Simulation summary

Li2GeO3 [Cmc21], self-trapped electron / r2SCAN / self-trapping energy: 0.07 eV / energy level below the conduction band minimum: 2.49 eV / lattice distortion energy: 2.42 eV
AuGeAs [C2], self-trapped electron polaron / r2SCAN (remark: no self-trapped carrier was found) / self-trapping energy: 0.00 eV
Tl3BS3 [P21/m], self-trapped hole / r2SCAN (remark: no self-trapped carrier was found) / self-trapping energy: 0.00 eV
MoS$_2$ (molybdenum disulphide) [P6$_3$/mmc], self-trapped hole (STH) / r2SCAN+rVV10 (remark: The perfect crystal gains by a distortion that a defect or a carrier set off in another calculation, so it is probably unstable at 0 K, and these numbers are for the undistorted form; no self-trapped carrier was found) / self-trapping energy: 0.00 eV
BaAu$_2$P$_4$ [Fddd], self-trapped hole (STH) / r2SCAN (remark: no self-trapped carrier was found) / self-trapping energy: 0.00 eV
Ge2TeSe [R3m], self-trapped hole / r2SCAN+rVV10 (remark: no self-trapped carrier was found) / self-trapping energy: 0.00 eV
β-gallium(II) sulfide, self-trapped electron polaron / r2SCAN+rVV10 (remark: no self-trapped carrier was found) / self-trapping energy: 0.00 eV
CsLiHgS$_2$ [Cmme], self-trapped hole (STH) / r2SCAN+rVV10 / self-trapping energy: 0.19 eV / E$_t$ − E$_v$: 1.16 eV / lattice distortion energy: 0.97 eV
α-bismuth telluride, self-trapped electron polaron / r2SCAN+rVV10 (remark: no self-trapped carrier was found) / self-trapping energy: 0.00 eV
HgZn$_2$S$_3$ [Fdd2], self-trapped hole (STH) / r2SCAN (remark: no self-trapped carrier was found) / self-trapping energy: 0.00 eV
In$_2$GeSe [I$\bar{4}$2d], self-trapped electron polaron / r2SCAN+rVV10 (remark: no self-trapped carrier was found) / self-trapping energy: 0.00 eV
Cu$_4$SiP$_8$ [I4$_1$/a], self-trapped hole (STH) / r2SCAN (remark: no self-trapped carrier was found) / self-trapping energy: 0.00 eV
ZnTaO$_3$F [P$\bar{1}$], self-trapped electron polaron / r2SCAN / self-trapping energy: 0.56 eV / energy level below the conduction band minimum: 1.50 eV / lattice distortion energy: 0.94 eV / activation energy for hopping: 0.11 eV
CdBe$_2$Se$_3$ [Fdd2], self-trapped electron polaron / r2SCAN (remark: no self-trapped carrier was found) / self-trapping energy: 0.00 eV
Ga$_2$SbAs [I$\bar{4}$2d], self-trapped electron polaron / r2SCAN+rVV10 (remark: no self-trapped carrier was found) / self-trapping energy: 0.00 eV
BiSbTe$_3$ [R3m], self-trapped electron polaron / r2SCAN+rVV10 (remark: no self-trapped carrier was found) / self-trapping energy: 0.00 eV
Al$_4$(P$_2$S$_6$)$_3$ [C2], self-trapped electron polaron / r2SCAN+rVV10 / self-trapping energy: 0.44 eV / energy level below the conduction band minimum: 1.44 eV / lattice distortion energy: 1.00 eV / activation energy for hopping: 0.40 eV
Ba$_3$ZnNb$_2$O$_9$ (barium zinc niobate) [P$\bar{3}$m1], self-trapped electron polaron / r2SCAN / self-trapping energy: 0.17 eV / energy level below the conduction band minimum: 0.99 eV / lattice distortion energy: 0.82 eV
orthorhombic MgSiN2 [Pna21], self-trapped electron / r2SCAN (remark: no self-trapped carrier was found) / self-trapping energy: 0.00 eV
InAlP$_2$ [P$\bar{4}$m2], self-trapped hole (STH) / r2SCAN (remark: no self-trapped carrier was found) / self-trapping energy: 0.00 eV
Ga$_4$Sb$_3$As [P$\bar{4}$3m], self-trapped hole (STH) / r2SCAN+rVV10 (remark: no self-trapped carrier was found) / self-trapping energy: 0.00 eV
Ta$_2$Sb$_2$S$_7$ [Imm2], self-trapped electron polaron / r2SCAN+rVV10 (remark: no self-trapped carrier was found) / self-trapping energy: 0.00 eV
rhombohedral aluminum carbide, self-trapped electron polaron / r2SCAN (remark: no self-trapped carrier was found) / self-trapping energy: 0.00 eV
Zn$_2$Si$_2$AsP$_3$ [C2], self-trapped hole (STH) / r2SCAN (remark: no self-trapped carrier was found) / self-trapping energy: 0.00 eV